Simulation summary

compound  symmetry  functional  remark  result
PtBe<sub>2</sub>S<sub>3</sub>  P-4m2  HSE06  -  magnetic moment 0.00 μB per formula unit
Re5Co2  R-3m  r2SCAN  -  net magnetic moment 4.5 μB per formula unit
Zr<sub>4</sub>ScN<sub>5</sub>  Immm  r2SCAN  -  net magnetic moment 0.00 μB per formula unit
V<sub>6</sub>LiO<sub>15</sub>F  Amm2  r2SCAN  -  total spin moment 0.00 μB per formula unit
TaUFrO<sub>6</sub>  P4<sub>1</sub>  r2SCAN  -  magnetic moment 0.00 μB/formula unit
CoFeAs  P-62m  r2SCAN  -  magnetic moment 0.00 μB per formula unit
CrO3  Ama2  r²SCAN+rVV10  -  total magnetic moment 0.00 μB/formula unit
Ag<sub>2</sub>Cs<sub>2</sub>F<sub>5</sub>  Imma  r²SCAN+rVV10  -  net magnetic moment 0.00 μB/formula unit
Nb<sub>2</sub>Sr<sub>3</sub>CS<sub>4</sub>  Cmcm  r2SCAN  -  total magnetic moment 0.00 μB per formula unit
B20 CrGe  P2<sub>1</sub>3  PBE  -  total magnetic moment 0.00 μB per formula unit
wurtzite MgTe  -  HSEsol  -  magnetic moment per formula unit 0.00 μB
InIrLi<sub>2</sub>  F-43m  PBE  -  magnetic moment per formula unit 0.00 μB
Zr<sub>8</sub>Ge<sub>7</sub>OsO<sub>32</sub>  C2  PBE0  the magnetic order is undecided  magnetic moment 2.00 μB per formula unit
CaAl2H2  P-3m1  r2SCAN  -  total magnetic moment 0.00 μB per formula unit
Ni<sub>4</sub>NaP<sub>2</sub>  P4<sub>2</sub>/mnm  r2SCAN  -  magnetic moment 0.00 μB/formula unit
BiRh<sub>3</sub>Mg<sub>3</sub>  R-3m  r2SCAN  -  net moment per formula unit 0.00 μB
Ti<sub>7</sub>LaO<sub>16</sub>  Immm  r²SCANh  -  total magnetization per formula unit 0.00 Bohr magnetons
InSc<sub>3</sub>S<sub>6</sub>  R3  r²SCAN+rVV10  -  magnetic moment 0.00 μB per formula unit
ScRu3Ge  P21/m  r2SCAN  -  magnetic moment per formula unit 0.00 μB
NbO<sub>2</sub>F  P4/mmm  r2SCAN  -  total magnetic moment per formula unit 0.00 μB
Tl<sub>2</sub>Si<sub>4</sub>O<sub>9</sub>  P6<sub>3</sub>/m  r²SCAN+rVV10  -  total magnetic moment 0.00 μB/formula unit
IrN<sub>2</sub>O<sub>7</sub>  Cm  r²SCAN+rVV10  -  magnetic moment 0.00 μB/formula unit
CuCoRhIr  P3m1  optB88-vdW  another spin order may be lower  total spin moment 2.63 μB per formula unit
Al<sub>3</sub>Cu<sub>2</sub>Fe  Cmmm  r2SCAN  -  total spin moment per formula unit 0.00 μB